Computed values

| crystal | space group | functional | lowest ω<sub>opt</sub>(Γ) (< 0 if imaginary) [cm^-1] | direction-averaged CLTE at 300 K [ppm/°C] | overall Grueneisen parameter (T = 300 K) | heat capacity at constant pressure (300 K) [J/(mol K)] | third-law entropy at 298.15 K [J/(mol K)] |
|---|---|---|---|---|---|---|---|
| Ga2Al3Sb5 | Imm2 | r2SCAN | 52.66 | 4.993 | 0.627 | 231.8 | 347.5 |
| In<sub>2</sub>Lu<sub>6</sub>O | Fm-3m, cubic | PET-OMAD-S (machine-learned potential) | 40.78 | 13.82 | 1.631 | 222.12 | 399.87 |